First-principles data

formula	space group	functional	hole mass (at 7° from c) [m_e]	hole mass (at 7° from the normal to the bc plane) [m_e]	hole mass (along b) [m_e]
magnesium niobium rhodium antimonide MgNb₂Rh₃Sb₃	Cc, #9	r2SCAN	0.96	7.5	9.9